First-principles data

[DFT-PBEsol] Ba3Lu2S6 (I4/mmm): volume of the conventional unit cell = 621.3 Å³, number of atoms in the cell = 22, volume per atom = 28.24 Å³
[r2SCAN+rVV10] orthorhombic palladium monocarbide (PdC) (Cmcm): unit cell volume (Z = 4) = 95.36 Å³, volume per atom = 11.92 Å³
[DFT-PBE] orthorhombic LaNiZnSi (Cmmm): volume of the conventional unit cell (16 atoms) = 305.5 Å³
[DFT (r2SCAN)] orthorhombic Zr3SiO (Cmcm): unit cell volume = 330.0 Å³, number of atoms in the cell = 20, volume per atom = 16.50 Å³